When Ge1 Nb8 (Fmmm, No. 69) is calculated with r²SCAN, the formation energy is -0.08 eV per atom.
When Bi2 I1 O4 Yb1 (P4/mmm, No. 123) is calculated with SCAN (remark: doubtful: it includes the strain energy of another functional's geometry), the formation energy is -1.72 eV per atom.